First-principles data

PBEsol+DMFT run on orthorhombic divanadium hydride (V₂H) [C222, #21] finished: maximum long-time d-shell magnetic moment in the paramagnetic phase = 0.196 μB, maximum equal-time d-shell moment = 1.872 μB, m*/m_band = 1.297
PBEsol+DMFT run on orthorhombic InPd₄Ni [Cmmm, #65], at 3 GPa finished: maximum long-time d-shell magnetic moment in the paramagnetic phase = 0.739 μB, maximum equal-time d-shell moment = 1.051 μB
PBEsol+DMFT run on tetragonal Pd₉Mn₂Zr [P4/mmm, #123] finished: maximum long-time d-shell magnetic moment in the paramagnetic phase = 4.059 μB, maximum equal-time d-shell moment = 4.145 μB
PBEsol+DMFT run on Co2NiIn3 [I4/mmm], I4/mmm order with 67% unlike pairs finished: maximum long-time d-shell magnetic moment in the paramagnetic phase = 0.474 μB, maximum equal-time d-shell moment = 1.414 μB, m*/m_band = 1.767
PBEsol+DMFT run on V2Pt2Se5Te3 [P3m1] finished: maximum long-time d-shell magnetic moment in the paramagnetic phase = 1.748 μB, maximum equal-time d-shell moment = 2.303 μB, m*/m_band = 2.654
PBEsol+DMFT run on tetragonal Cu₃Rh₂ [I4/mmm, #139], at 4 GPa finished: maximum long-time d-shell magnetic moment in the paramagnetic phase = 0.255 μB, maximum equal-time d-shell moment = 1.224 μB, m*/m_band = 1.294
PBEsol+DMFT run on tetragonal GaNi₇As₂ [I4/mmm, #139] finished: maximum long-time d-shell magnetic moment in the paramagnetic phase = 0.075 μB, maximum equal-time d-shell moment = 0.996 μB, m*/m_band = 1.383
PBEsol+DMFT run on Ta4TiVN6 [P-6] finished: maximum long-time d-shell magnetic moment in the paramagnetic phase = 0.048 μB, maximum equal-time d-shell moment = 1.687 μB, m*/m_band = 1.076
PBEsol+DMFT run on hexagonal Ni₇Fe₂ [P6̄2m, #189] finished: maximum long-time d-shell magnetic moment in the paramagnetic phase = 2.412 μB, maximum equal-time d-shell moment = 2.684 μB
PBEsol+DMFT run on Co2PdGeSi2 [P4/mmm], at 12 GPa finished: maximum long-time d-shell magnetic moment in the paramagnetic phase = 0.276 μB, maximum equal-time d-shell moment = 1.324 μB, m*/m_band = 1.485
PBEsol+DMFT run on monoclinic Mn₃AsCl₂Br [Pm, #6], biaxially strained by -1.5% in the (010) plane finished: maximum long-time d-shell magnetic moment in the paramagnetic phase = 4.829 μB, maximum equal-time d-shell moment = 4.847 μB
PBEsol+DMFT run on γ′-Co₃Ti, biaxially strained by +2.4% in the (110) plane finished: maximum long-time d-shell magnetic moment in the paramagnetic phase = 0.447 μB, maximum equal-time d-shell moment = 1.616 μB, m*/m_band = 1.768
PBEsol+DMFT run on tetragonal ZnPt₄Fe [P4/mmm, #123] finished: maximum long-time d-shell magnetic moment in the paramagnetic phase = 2.606 μB, maximum equal-time d-shell moment = 2.825 μB
PBEsol+DMFT run on tetragonal CuNi₂Co [P4/mmm, #123] finished: maximum long-time d-shell magnetic moment in the paramagnetic phase = 1.123 μB, maximum equal-time d-shell moment = 1.695 μB, m*/m_band = 2.512
PBEsol+DMFT run on rhombohedral NbZrHfN₂ [R3m, #160], substitutional boron impurity at the nitrogen site (next to 3 Hf and 3 Zr), 12.5% B doping finished: maximum long-time d-shell magnetic moment in the paramagnetic phase = 0.087 μB, maximum equal-time d-shell moment = 1.687 μB
PBEsol+DMFT run on rhombohedral MnCaC₂O₆ [R3̄, #148], substitutional lanthanum impurity at the calcium site, site fraction 1/4 finished: maximum long-time d-shell magnetic moment in the paramagnetic phase = 4.850 μB, maximum equal-time d-shell moment = 4.866 μB
PBEsol+DMFT run on orthorhombic Ag₆Ti₂HfMg₃ [Cmmm, #65], under uniaxial strain of -2% in the [100] direction finished: maximum long-time d-shell magnetic moment in the paramagnetic phase = 0.720 μB, maximum equal-time d-shell moment = 1.796 μB, m*/m_band = 1.453
PBEsol+DMFT run on hexagonal Ag₂NiCo [P6̄m2, #187] finished: maximum long-time d-shell magnetic moment in the paramagnetic phase = 1.570 μB, maximum equal-time d-shell moment = 1.846 μB
PBEsol+DMFT run on NbTiS4 [P-1] finished: maximum long-time d-shell magnetic moment in the paramagnetic phase = 0.139 μB, maximum equal-time d-shell moment = 1.666 μB, m*/m_band = 1.113
PBEsol+DMFT run on tetragonal Ga₂TiMg [P4/mmm, #123] finished: maximum long-time d-shell magnetic moment in the paramagnetic phase = 0.237 μB, maximum equal-time d-shell moment = 1.692 μB, m*/m_band = 1.271
PBEsol+DMFT run on monoclinic GaFeMn₄ [C2/m, #12] finished: maximum long-time d-shell magnetic moment in the paramagnetic phase = 1.462 μB, maximum equal-time d-shell moment = 2.448 μB, m*/m_band = 2.741
PBEsol+DMFT run on hexagonal Au₂Fe₃Ho [P6/mmm, #191], in the unit cell of HoFe₃Cu₂ finished: maximum long-time d-shell magnetic moment in the paramagnetic phase = 1.434 μB, maximum equal-time d-shell moment = 2.176 μB, m*/m_band = 3.189
PBEsol+DMFT run on tetragonal titanium(II) telluride (TiTe) [P4/nmm, #129] finished: maximum long-time d-shell magnetic moment in the paramagnetic phase = 0.181 μB, maximum equal-time d-shell moment = 1.654 μB, m*/m_band = 1.224
PBEsol+DMFT run on orthorhombic TcSrO₃ [Imma, #74], neutral vacancy on the strontium sublattice, simulation box of 30 atoms finished: maximum long-time d-shell magnetic moment in the paramagnetic phase = 1.685 μB, maximum equal-time d-shell moment = 2.276 μB
PBEsol+DMFT run on CuFeCo4Se8 [I-4m2] (remark: not the ground state) finished: maximum long-time d-shell magnetic moment in the paramagnetic phase = 2.653 μB, maximum equal-time d-shell moment = 2.861 μB
PBEsol+DMFT run on rutile VO2 [P42/mnm], +1.12% shear strain between [110] and [001] finished: maximum long-time d-shell magnetic moment in the paramagnetic phase = 0.659 μB, maximum equal-time d-shell moment = 1.577 μB, m*/m_band = 2.023
PBEsol+DMFT run on trigonal In₅Cu₃Co₂ [P3m1, #156] finished: maximum long-time d-shell magnetic moment in the paramagnetic phase = 0.890 μB, maximum equal-time d-shell moment = 1.632 μB, m*/m_band = 2.404
PBEsol+DMFT run on RbKLiRhH6 [P3m1] finished: maximum long-time d-shell magnetic moment in the paramagnetic phase = 0.000 μB, maximum equal-time d-shell moment = 1.046 μB
PBEsol+DMFT run on hexagonal Ga₃CoSc₃Ge₂ [P6̄2m, #189] finished: maximum long-time d-shell magnetic moment in the paramagnetic phase = 0.082 μB, maximum equal-time d-shell moment = 1.391 μB, m*/m_band = 1.065
PBEsol+DMFT run on hexagonal FeTaSb [P6₃mc, #186] finished: maximum long-time d-shell magnetic moment in the paramagnetic phase = 0.093 μB, maximum equal-time d-shell moment = 1.699 μB
PBEsol+DMFT run on rhombohedral SnCr₂NiO₆ [R3, #146], biaxially strained by +0.75% in the (112̄0) plane finished: maximum long-time d-shell magnetic moment in the paramagnetic phase = 2.936 μB, maximum equal-time d-shell moment = 3.069 μB
PBEsol+DMFT run on orthorhombic InMnSi [Pnma, #62], in the unit cell of MnAlSi finished: maximum long-time d-shell magnetic moment in the paramagnetic phase = 0.130 μB, maximum equal-time d-shell moment = 1.754 μB